Calculated properties

| Formula | Space group | Case | experiment | Theory | Result |
|---|---|---|---|---|---|
| tetragonal YPd5As(101) surface | P4/mmm | outermost layer Pd, subsurface Pd and Pd | - | r²SCAN | E_vac − EF 4.27 eV |
| tetragonal BaRhZn2In | P4/mmm | - | - | r²SCAN | closest Rh–Zn contact distance 2.47 angstrom; closest Rh–In contact distance 2.53 angstrom; closest Ba–In contact distance 3.49 angstrom |
| triclinic KGdMo2O8(01-1) surface | - | outermost layer O, subsurface O and 2 O, from the bulk band edges | - | r²SCAN | VBM depth below vacuum 7.92 eV |
| BSeF | P21/m | - | - | r2SCAN+rVV10 | energy above the convex hull 91 meV atom⁻¹; cohesive energy Ec 4.66 eV/atom; D_calc 3.62 g/cm3 |
| K2PaNpSe4 | P2/m | - | - | r2SCAN+rVV10 | electronic DOS at the Fermi energy 0.32 per eV per atom |
| cubic V3Fe | Pm-3n | - | - | MACE-MPA-0 (machine-learned potential) | lowest zone-centre optic mode frequency (negative when imaginary) 128.5 cm⁻¹ |
| monoclinic RbAgFeCl5 | C2/c | - | - | r2SCAN+U+rVV10 | spacing between the uppermost valence band and the next one of like spin 0.03 eV |
| orthorhombic CaSc5Pt6 | Cmmm | - | - | r²SCAN | Vzz(Ca) 0.11 ×10²¹ V/m²; (Vxx − Vyy)/Vzz at the Ca site 0.90; magnitude of the Ca quadrupole coupling constant 0.111 MHz; highest nuclear quadrupole resonance frequency of calcium 0.022 MHz |
| MnCoNi2 | I4/mmm | (100) surface, 5.2 Å film | - | PBEsol+DMFT | long-time d-shell moment in the paramagnet (maximum over sites) 3.810 Bohr magnetons; largest instantaneous d-shell magnetic moment 3.908 Bohr magnetons |
| vulcanite CuTe | Pmmn | - | density = 7.09 g/cm³ (orthorhombic, 298 K), cohesive energy = 578 kJ/mol (heats of formation) | r2SCAN+rVV10 | D_calc 6.99 g/cm3; cohesive energy Ec 3.39 eV/atom; total density of states (TDOS) at EF 0.355 per eV per atom |
| triclinic NaAg2RhCl8 | P-1 | - | - | r2SCAN+rVV10 | average partial charge on sodium by Bader partitioning 0.88 e; average partial charge on silver by Bader partitioning 0.82 e; average partial charge on rhodium by Bader partitioning 1.03 e; average partial charge on chlorine by Bader partitioning -0.44 e |
| hexagonal Au2Al2Sn | P6_3/mmc | - | - | r²SCAN | volume-specific absorption cross-section σ_abs/V of a small sphere in H₂O (400–700 nm) 10 μm²/μm³; volume-specific absorption cross-section σ_abs/V of a small sphere in H₂O (700–1350 nm) 4.0 μm²/μm³ |
| orthorhombic Cs3AsS4 | Pnma | chlorine incorporated on the sulfur sublattice, 4c (0.21, 0.25, 0.75) | - | r2SCAN+rVV10 with HSE06 band edges | luminescence band width at 300 K for capture of an electron by the defect with charge +1 0.61 eV |
| hexagonal NbRe3S2Se6 | P-6m2 | - | - | rev-vdW-DF2 | density of states N(E) averaged over approximately EF ± 0.4 eV 0.854 states/eV per atom; near-EF spin polarization 4.44 %; largest on-site spin moment 0.274 Bohr magnetons |
| AgAl3As2Te2 | P-4m2 | at 300 K | - | r2SCAN+rVV10 | median velocity of phonons carrying heat along the best-conducting direction 1.5 km s⁻¹; τ_median of heat carriers along the axis of largest κ 8.6 ps |
| spinel Hf3N4 | - | at T = 600 K | - | r²SCAN | phonon thermal conductivity 5.9 W/m-K; lattice thermal conductivity κl in the absence of isotopic disorder 5.9 W/m-K; lattice thermal conductivity of a polycrystal with 100 nm grains 3.9 W/m-K; lattice thermal diffusivity (D_lat) 2.0 mm²/s; CV 2.90 MJ/(m³ K); anharmonic phonon line width in % of frequency (heat-capacity-weighted average) 4.3 |